Calculated properties

Q: What does r²SCAN+rVV10+SOC give for CdIn2GeN4 in I-42m?
A: The volume of the unit cell (Z = 2) is 227.0 Å³.

Q: What does PET-OMat-S (machine-learned potential) give for MgCd4S2Se3 in R3m?
A: The volume of the unit cell (hexagonal axes) is 831.9 Å³ and the number of atoms in the cell is 30.

Q: What does DFT (PBEsol) give for Pt2Ni2AgRu3 in Amm2 (remark: doubtful: it relaxed to a cell whose proportions differ from the given one's by over 8%)?
A: The volume of the unit cell is 215.4 Å³ and the number of atoms in the cell is 16.

Q: What does DFT (r2SCAN) give for ScCuSSe in C2/m?
A: The volume of the unit cell is 314.2 Å³ and the number of atoms in the cell is 16.

Task: estimate the r²SCAN0 result for BaMnF4 in Cmc21.
Answer: volume of the unit cell 377.5 Å³ and number of atoms in the cell 24

Task: estimate the LAK result for PtCu2 in P-3m1.
Answer: volume of the unit cell 40.99 Å³ and number of atoms in the cell 3

Q: What does DFT (r2SCAN) give for Mg4MnPt5 in P4/mmm?
A: The volume of the unit cell is 153.3 Å³ and the number of formula units Z is 1.

Task: estimate the hybrid DFT (HSE06) result for fluorite-type SrF2.
Answer: volume of the unit cell (12 atoms) 196.2 Å³ and volume per atom 16.35 Å³

Task: estimate the PET-MAD-S 1.6 (machine-learned potential) result for Cd2SiGeO6 in R3.
Answer: volume of the unit cell (hexagonal axes) 324.6 Å³, number of formula units Z 3 and volume per atom 10.82 Å³

Task: estimate the PET-MAD-S 1.6 (machine-learned potential) result for Ta2AsP in P-6m2.
Answer: volume of the unit cell (4 atoms) 66.07 Å³ and volume per atom 16.52 Å³

Q: What does PET-OMAD-S (machine-learned potential) give for RbLi2InBr5Cl in P1?
A: The volume of the unit cell (10 atoms) is 311.2 Å³.

Task: estimate the PET-OMat-S (machine-learned potential) result for Ag2GeS2Se in Cmc21.
Answer: volume of the unit cell 579.9 Å³ and number of atoms in the cell 24

Q: What does DFT (r2SCAN) give for full-Heusler Rh2MnGe?
A: The volume of the unit cell (Z = 4) is 221.0 Å³.

Q: What does DFT (r2SCAN) give for Ti4PdCu in Cmmm?
A: The volume of the unit cell (12 atoms) is 187.8 Å³ and the volume per atom is 15.65 Å³.

Q: What does DFT (LDA) give for NbCu2Al in P4mm?
A: The volume of the unit cell is 53.27 Å³, the number of formula units Z is 1 and the volume per atom is 13.32 Å³.

Task: estimate the DFT (PBEsol) result for TaWMo in I4mm.
Answer: volume of the unit cell 96.64 Å³ and number of atoms in the cell 6

Task: estimate the DFT (r2SCAN) result for NpTc2Si2 in I4/mmm.
Answer: volume of the unit cell 172.3 Å³ and number of atoms in the cell 10

Q: What does SevenNet-l3i5+D3(BJ) (machine-learned potential) give for Sr2SnTiO6 in Pmm2?
A: The volume of the unit cell (Z = 1) is 128.8 Å³ and the volume per atom is 12.88 Å³.

Task: estimate the PET-OMat-S (machine-learned potential) result for TaV3O8 in Cmmm.
Answer: volume of the unit cell 261.4 Å³ and number of atoms in the cell 24

Task: estimate the DFT (PBEsol) result for Tl2Cu2HfS4 in C2/m.
Answer: volume of the unit cell 361.7 Å³, number of formula units Z 2 and volume per atom 20.09 Å³

Task: estimate the MACE-MPA-0 (machine-learned potential) result for Fe5CoPd3Pt in Pmm2.
Answer: volume of the unit cell (Z = 1) 135.7 Å³ and volume per atom 13.57 Å³

Q: What does DFT (PBEsol) give for SrTiN2O8 in C2/c?
A: The volume of the unit cell is 547.8 Å³ and the number of formula units Z is 4.

Q: What does PET-MAD-S 1.6 (machine-learned potential) give for Ag6AsPSe8 in Pm?
A: The volume of the unit cell is 395.8 Å³ and the number of formula units Z is 1.

Q: What does DFT (LDA) give for Fe2CoNi in P4/mmm?
A: The volume of the unit cell (4 atoms) is 42.29 Å³.

Q: What does SevenNet-0 (machine-learned potential) give for CaZn2NSb in Pmmm?
A: The volume of the unit cell (5 atoms) is 92.52 Å³.

Q: What does DFT (r2SCAN) give for Ca2InSbN4 in Pmn21?
A: The volume of the unit cell is 265.3 Å³ and the number of formula units Z is 2.

Q: What does DFT (r2SCAN) give for W2MoCrN4 in P-6 (remark: doubtful)?
A: The volume of the unit cell is 232.3 Å³ and the number of atoms in the cell is 24.

Task: estimate the vdW-DF3-opt2 result for WSeS in Pc.
Answer: volume of the unit cell (Z = 8) 462.5 Å³ and volume per atom 19.27 Å³

Task: estimate the r²SCAN+rVV10 result for Ac2Ni2Br in P-6m2.
Answer: volume of the unit cell 132.2 Å³ and number of atoms in the cell 5

Task: estimate the PET-OMat-S (machine-learned potential) result for Ta8NiC4S8 in R-3m.
Answer: volume of the unit cell (hexagonal axes) 961.5 Å³, number of formula units Z 3 and volume per atom 15.26 Å³

Task: estimate the hybrid DFT (HSE06) result for Zn3Be2S5 in I-4m2.
Answer: volume of the unit cell 351.8 Å³, number of formula units Z 2 and volume per atom 17.59 Å³

Q: What does PET-OMat-S (machine-learned potential) give for Ti2NbCN2 in P3m1?
A: The volume of the unit cell is 61.71 Å³, the number of atoms in the cell is 6 and the volume per atom is 10.29 Å³.